| formula | symmetry | system | functional | remark | result |
|---|---|---|---|---|---|
| face-centered cubic krypton | - | - | HSE06+D3 | doubtful | hole effective mass (harmonic mean over directions) 2.783 m0 |
| CdHgZn₂S₃Se | No. 8 | - | r²SCAN | - | hole effective mass (harmonic mean over directions) 0.319 m0 |
| lead cadmium beryllium sulfide Pb₂CdBeS₄ | No. 156 | on the lattice of Pb2CdBeSe4 | WC | - | hole effective mass (harmonic mean over directions) 1.683 m0 |
| LGSe | No. 122 | - | rev-vdW-DF2 | - | hole effective mass (harmonic mean over directions) 0.429 m0; highest Γ-point phonon frequency of the simulation cell 350.9 cm⁻¹ |
| cadmium diphosphide | No. 33 | at 4 GPa | GLLB-SC | - | hole effective mass (harmonic mean over directions) 0.570 m0 |
| Cu₂CdSnSeS₃ | No. 8 | - | r2SCAN+D3(BJ)+SOC | doubtful: the gap is so narrow that the bands may be inverted | hole effective mass (harmonic mean over directions) 0.188 m0 |
| NaLuP₂O₆ | No. 146 | - | WC | - | hole effective mass (harmonic mean over directions) 1.628 m0 |
| Cd2HgSe2S | Cm | - | EV93 | - | hole effective mass (harmonic mean over directions) 0.263 m0 |
| InAl2Ga3N6 | P1 | - | GGA-PBEsol | - | hole effective mass (harmonic mean over directions) 0.580 m0; Voigt–Reuss–Hill shear modulus 98.99 GPa; E_Hill 251.5 GPa; highest Γ-point phonon frequency of the simulation cell 721.8 cm⁻¹; enthalpy of mixing ΔH_mix from the P31m end members InGa₅N₆ and InAl₅N₆ -0.425 meV per atom; Poisson's ratio (Voigt–Reuss–Hill average) 0.271 |
| BaSe₂Te | No. 113 | - | TASK | - | hole effective mass (harmonic mean over directions) 1.313 m0 |
| NaAlP₂Se₃S₃ | No. 1 | - | LDA | - | hole effective mass (harmonic mean over directions) 0.900 m0; enthalpy of mixing ΔH_mix from the C2 end members NaAlP₂Se₆ and NaAlP₂S₆ 5.589 meV per atom |
| ordered Mg₀.₅Cd₀.₅S | No. 8 | - | GGA-PBEsol | - | hole effective mass (harmonic mean over directions) 0.568 m0 |
| KSbTe₂ | No. 160 | - | r²SCAN | - | hole effective mass (harmonic mean over directions) 0.817 m0 |
| cesium potassium lithium selenide CsKLi₂Se₂ | No. 99 | - | LDA | - | hole effective mass (harmonic mean over directions) 0.820 m0 |
| Ba₄BiAs₃O₁₀ | No. 1 | - | r²SCAN | - | hole effective mass (harmonic mean over directions) 3.357 m0; Voigt–Reuss–Hill shear modulus 19.48 GPa; E_Hill 51.15 GPa; Poisson's ratio (Voigt–Reuss–Hill average) 0.313; speed of sound (longitudinal, polycrystalline) 3.471 km s⁻¹ |
| rubidium cadmium fluoride Rb₂CdF₄ | No. 139 | - | MGGAC | - | hole effective mass (harmonic mean over directions) 1.033 m0 |
| LaHCl₂ | No. 160 | - | LDA | doubtful | hole effective mass (harmonic mean over directions) 2.082 m0 |
| SiO2 | P212121 | -1% biaxial strain in the (010) plane | GGA-PBEsol | - | hole effective mass (harmonic mean over directions) 1.847 m0; total energy per atom referenced to zero strain 0.711 meV per atom; mean in-plane stress σ∥ (positive = tensile) -0.362 GPa |
| C₂H₈IN | No. 12 | - | r2SCAN+D3(BJ) | - | hole effective mass (harmonic mean over directions) 1.697 m0 |
| YAgSSe | No. 4 | at 8 GPa | r²SCAN | - | hole effective mass (harmonic mean over directions) 0.481 m0 |
| CaZnSi₂N₄ | No. 82 | - | vdW-DF | doubtful | hole effective mass (harmonic mean over directions) 2.843 m0 |
| Cu2TiCl6 | R3 | - | r2SCAN+D3(BJ) | doubtful | hole effective mass (harmonic mean over directions) 1.493 m0 |
| Ga3AlPSb3 | Cm | - | r2SCAN+D4 | - | hole effective mass (harmonic mean over directions) 0.127 m0 |
| Y2NaAgS4 | Pm | - | GGA-PBEsol | doubtful | hole effective mass (harmonic mean over directions) 0.634 m0 |